Computed values

According to r²SCAN+U shifted to the HSE06 gap, Li7Ni5O12 (C2) has a refractive index at 589 nm for light polarized almost perpendicular to the bc plane of 2.61, a refractive index n in the crystallographic c direction at λ = 589 nm of 2.75 and an index of refraction at 4° to the b-axis for a wavelength of 589 nm of 2.95.